Calculated properties

Crystal, Space group, Case, Method, Remark, Result, observed
NbReSe₂Te₂, "P6̄m2, No. 187", -, rev-vdW-DF2, -, density 8.149 g/cm³; mean distance to the nearest neighbour 2.666 Å; lattice constant a 3.515 Å; lattice constant c 13.18 Å; mean distance from the Nb site to its 6 nearest neighbours 2.784 Å, -
Mg₅Nb₃O₁₂, "R3c, No. 161", -, DFT-PBEsol, -, density 4.53 g/cm³; energy above competing phases 55 meV/atom; states at Fermi level 0.14 per eV per atom, -
Si₀.₉₂Al₀.₀₈O₀.₃₇N₁.₀₆ glass, -, -, r²SCAN+rVV10, a learned potential made the glass, density 2.956 g/cm³; Young's modulus 215.017 GPa; mean coordination of the cations 4.024; mean bond length 1.728 Å; formation energy -1.506 eV/atom, -
MoAgAsS, "P3m1, No. 156", -, r²SCAN+rVV10, -, density 6.94 g/cm³; energy above competing phases 79 meV/atom; cohesive energy 4.23 eV/atom, -
ScIn₃Se₆, "R3m, No. 160", NSP calculation, r²SCAN+rVV10, -, density 5.25 g/cm³; cohesive energy 3.81 eV/atom; states at Fermi level 0.08 per eV per atom, -
SrCaSn, F-43m, -, DFT-r2SCAN, -, density 3.465 g/cm³; mean distance to the nearest neighbour 3.372 Å; lattice constant a 7.788 Å; mean distance from the Sn site to its 8 nearest neighbours 3.372 Å, -
CaGdO2, R-3m, -, DFT-r2SCAN, -, density 6.76 g/cm³; energy above competing phases 110 meV/atom; cohesive energy 5.99 eV/atom; states at Fermi level 0.27 per eV per atom, -
zircon-type tantalum orthoborate, -, -, DFT-r2SCAN, -, density 8.00 g/cm³; energy above competing phases -68 meV/atom; cohesive energy 7.18 eV/atom, density = 7.86 g/cm³ (behierite)
LaRhI, "P3̄m1, No. 164", -, DFT-r2SCAN, -, density 6.24 g/cm³, -
1T-GeTe2, P-3m1, -, rVV10, -, density 6.178 g/cm³; mean distance to the nearest neighbour 2.985 Å; lattice constant a 4.315 Å; lattice constant c 5.464 Å; mean distance from the Ge site to its 6 nearest neighbours 2.985 Å, -
Ge₁₉Te₈₁ glass (at.%), -, -, r²SCAN+rVV10, a learned potential made the glass, density 5.50 g/cm³, -
Ca2FeSbO6, P21/c, -, r²SCAN+U, -, density 5.03 g/cm³; energy above competing phases -19 meV/atom, -
BaHgS2, Pmc21, -, r²SCAN+rVV10, -, density 6.01 g/cm³; energy above competing phases -24 meV/atom; cohesive energy 3.68 eV/atom, density = 5.92 g/cm³ (measured density)
(Al₂O₃)₀.₃₃₃(MgO)₀.₃₈₇(SiO₂)₀.₂₈ glass, -, -, r²SCAN+rVV10, a learned potential made the glass, density 2.929 g/cm³; Young's modulus 119.476 GPa; mean coordination of the cations 4.432; mean bond length 1.842 Å; formation energy -3.105 eV/atom, -
CeMgSn₂, "I4̄2m, No. 121", -, DFT-r2SCAN, -, density 6.25 g/cm³, -
SnTaS₂, "R3̄m, No. 166", -, DFT-r2SCAN, -, density 7.08 g/cm³; energy above competing phases 122 meV/atom; cohesive energy 5.11 eV/atom; states at Fermi level 0.37 per eV per atom, "SnTaS2 (P63/mmc): density = 7.31 g/cm³ (density from cell, neutron powder diffraction)"
(ZrO₂)₀.₇₆(Ta₂O₅)₀.₁₇(HfO₂)₀.₀₇ glass, -, -, r²SCAN+rVV10, a learned potential made the glass, density 6.56 g/cm³, -
Hf₂Sn₂PtS₁₀, "P3̄m1, No. 164", -, r²SCAN+rVV10, -, density 5.608 g/cm³; mean distance to the nearest neighbour 2.521 Å; lattice constant a 3.621 Å; lattice constant c 28.94 Å; mean distance from the Hf site to its 6 nearest neighbours 2.540 Å, -
amorphous Ge29Si13Te42Se16, -, -, r²SCAN+rVV10, a learned potential made the glass, density 4.760 g/cm³; Young's modulus 22.4 GPa; mean coordination 2.80; mean bond length 2.553 Å; formation energy -0.0384 eV/atom, -
amorphous Si94Ti6 oxynitride with 30% N, -, -, a learned potential, -, density 2.575 g/cm³; number density 75.773 atoms/nm³; mean coordination of the cations 4.029, -
DyRuSi, "Pnma, No. 62", -, DFT-r2SCAN, -, density 9.12 g/cm³; energy above competing phases 7 meV/atom; states at Fermi level 0.74 per eV per atom, -
Be₂AlGe₂N₅, "P2₁, No. 4", -, DFT-r2SCAN, -, density 4.54 g/cm³; cohesive energy 5.16 eV/atom, -
Y₂Mg₃P₄, "P3̄m1, No. 164", -, r²SCAN+rVV10, -, density 3.13 g/cm³; energy above competing phases 96 meV/atom; cohesive energy 4.34 eV/atom, -
Na2ZnB6, P4/mmm, -, DFT-r2SCAN, -, density 2.51 g/cm³; energy above competing phases 58 meV/atom; cohesive energy 4.58 eV/atom; states at Fermi level 0.13 per eV per atom, -
sodium trivanadate, "P2₁/m, No. 11", -, r²SCAN+rVV10, -, density 3.47 g/cm³; energy above competing phases -16 meV/atom; cohesive energy 5.75 eV/atom, -
La₂V₂C₃, "C2/m, No. 12", -, DFT-r2SCAN, -, density 6.165 g/cm³; mean distance to the nearest neighbour 2.168 Å; lattice constant a 10.69 Å; lattice constant b 3.660 Å; lattice constant c 5.930 Å; β of the conventional cell 105.2 °, -
(Nb₂O₅)₀.₃₆₁(SiO₂)₀.₃₂₇(TiO₂)₀.₃₁₃ glass, -, -, r²SCAN+rVV10, a learned potential made the glass, density 3.757 g/cm³; Young's modulus 81.236 GPa; mean coordination of the cations 5.077; mean bond length 1.873 Å; formation energy -2.948 eV/atom, -
Te6S3O20, Pm, -, r²SCAN+D4, -, density 4.54 g/cm³; energy above competing phases 31 meV/atom, -
ordered Zr₀.₇₅Ti₀.₂₅B₂, "Fmmm, No. 69", -, DFT-r2SCAN, -, density 5.71 g/cm³; energy above competing phases 32 meV/atom; cohesive energy 6.98 eV/atom; states at Fermi level 0.10 per eV per atom, -
Pd₂Cu, "I4/mmm, No. 139", -, DFT-r2SCAN, -, density 11.07 g/cm³; energy above competing phases 0 meV/atom; cohesive energy 4.11 eV/atom; states at Fermi level 0.96 per eV per atom, -
Ba₂HfIrO₆, "Fm3̄m, No. 225", -, DFT-r2SCAN, -, density 9.00 g/cm³; energy above competing phases 11 meV/atom; cohesive energy 6.21 eV/atom; states at Fermi level 0.36 per eV per atom, -
"TiO₂–Bi₂O₃–Nb₂O₅ glass (86.4 mol% TiO₂, 6.8 mol% Bi₂O₃, 6.8 mol% Nb₂O₅)", -, -, r²SCAN+rVV10, a learned potential made the glass, density 4.803 g/cm³; Young's modulus 109 GPa; mean coordination of the cations 5.83; mean bond length 2.003 Å; formation energy -3.05 eV/atom, -